First-principles data

With r2SCAN+U, we obtain for CaCu3MnRu3O12 (R-3) a spin polarisation P(E$_F$) of 100 %.
Calculations on Co$_{15}$V$_2$Y$_2$ (#166) with r²SCAN yield a spin polarisation P(E$_F$) of -51 %.
Calculations on Ti$_4$CeSr$_3$O$_{12}$ (#6) with r2SCAN+U yield a spin polarisation P(E$_F$) of -89 %.
Calculations on CaCuRhO4 (Imma) with r²SCAN yield a spin polarisation P(E$_F$) of 100 %.
With r²SCAN, we obtain for Sc$_5$CSe$_4$ (#87) a spin polarisation P(E$_F$) of 7 %.
Calculations on SrNiRhSi2 (I-4m2) with r²SCAN yield a spin polarisation P(E$_F$) of -12 %.
With r²SCAN, we obtain for Pt$_3$Rh$_{12}$Cr (#123) a spin polarisation P(E$_F$) of 3 %.